| Crystal | Symmetry | Case | Functional | Entropy at 298.15 K [J/(mol K)] | observed |
|---|---|---|---|---|---|
| D022-TiGa3 | I4/mmm | - | PBEsol | 129.44 | - |
| ZrTaN2 | P-3m1, no. 164 | - | PET-OMAD-S (machine-learned potential) | 81.96 | - |
| D022 TiAl3 | - | - | PBEsol | 89.44 | standard entropy 94.56 J/(mol K) (298 K) |
| RhB | P-6m2, no. 187 | - | PBEsol | 39.36 | - |
| IrRh | P-6m2, no. 187 | - | r²SCAN | 70.66 | - |
| InGaS2 | I4/mcm | - | PET-OMAD-S (machine-learned potential) | 138.76 | - |
| CdAlBiSe | R3m, no. 160 | - | r²SCAN | 160.88 | - |
| 4H-SiC | - | initial space group P63mc | r²SCAN | 16.270 | SiC (phase not stated): standard entropy 16.61 J/(mol K) (298.15 K) |
| B2AsSb | P-4m2, no. 115 | - | PBEsol | 74.24 | - |
| YInN2 | I41/amd, no. 141 | - | PET-OMAD-S (machine-learned potential) | 94.08 | - |
| ScAgSe2 | P-3m1 | - | r²SCAN | 162.92 | - |
| TiAl | P-6m2, no. 187 | - | r²SCAN | 53.42 | TiAl (P4/mmm): standard entropy 12.5 cal/(mol K) (298 K) |
| ZrSi2O6 | P-31m, no. 162 | - | PET-OMAD-S (machine-learned potential) | 110.34 | - |
| CrN | P-6m2, no. 187 | - | PBEsol | 23.82 | CrN (Fm-3m): standard entropy 38 J/(mol K) (298 K) |
| alpha-B | - | at a pressure of 7.5 GPa | PBEsol | 4.990 | B (β, R-3m) at ambient pressure: standard entropy 5.86 J/(mol K) (298.15 K) |
| IrPt2 | P-3m1, no. 164 | - | PBEsol | 117.96 | - |
| TiNiSi4 | R-3m, no. 166 | - | PET-OMAD-S (machine-learned potential) | 128.28 | - |
| Hf2Sn | I4/mmm, no. 139 | - | PBEsol | 121.35 | - |
| K2PdCl4 | P4/mmm | - | PBEsol | 273.14 | - |
| β-WSi2 | - | - | PET-OMAD-S (machine-learned potential) | 69.42 | WSi2 (tetragonal, I4/mmm): standard entropy 64 J/(mol K) (298 K) |
| AlB2N2P | I-4m2, no. 119 | - | r²SCAN | 53.676 | - |
| RuAl2 | I4/mmm, no. 139 | - | PBEsol | 65.67 | - |
| MgAgP | P4/nmm, no. 129 | - | PET-OMAD-S (machine-learned potential) | 104.31 | - |
| VGeSi | I4mm, no. 107 | - | PET-OMAD-S (machine-learned potential) | 71.64 | - |